First-principles data

At the LDA level, Ti<sub>3</sub>CuN<sub>2</sub> (space group P6<sub>3</sub>/mmc) shows a unit cell volume of 131.6 Å³ and a number of atoms in the cell of 12.
At the SevenNet-l3i5+D3(BJ) (machine-learned potential) level, Cd<sub>2</sub>AsI (space group R3m) shows a unit cell volume (hexagonal axes) of 390.8 Å³ and a number of formula units Z of 3.
At the r2SCAN level, TlLu(SeO<sub>4</sub>)<sub>2</sub> (space group P-3m1) shows a unit cell volume (Z = 1) of 216.1 Å³.
According to PBEsol, Pb<sub>2</sub>ZrTiO<sub>6</sub> (lead zirconate titanate 50/50) (space group Fm-3m) has a unit cell volume (40 atoms) of 522.9 Å³.
According to r2SCANh, chalcopyrite BeSiAs2 (space group I-42d) has a unit cell volume (16 atoms) of 301.3 Å³.
According to r2SCAN+rVV10, Ba4Ti3SnO12 (space group Cm) has a unit cell volume of 520.4 Å³ and a number of formula units Z of 2.
According to r2SCAN, Sr<sub>2</sub>MgSn (space group Fm-3m) has a unit cell volume (16 atoms) of 536.9 Å³.
At the SevenNet-l3i5+D3(BJ) (machine-learned potential) level, HgZnSe2 (space group P63mc) shows a unit cell volume (8 atoms) of 208.2 Å³.
At the vdW-DF-cx level, TmOI (thulium oxide iodide) (space group P4/nmm) shows a unit cell volume of 134.4 Å³, a number of formula units Z of 2 and a volume per atom of 22.40 Å³.
At the r2SCAN level, BaPtZn3 (space group Cmc21) shows a unit cell volume of 437.4 Å³ and a number of formula units Z of 4.
At the PBEsol level, K2I3Br (space group C2/m) shows a unit cell volume of 595.8 Å³, a number of formula units Z of 2 and a volume per atom of 49.65 Å³.
According to PBE, cubic rubidium hexabromostannate(IV) has a unit cell volume (Z = 4) of 1329 Å³.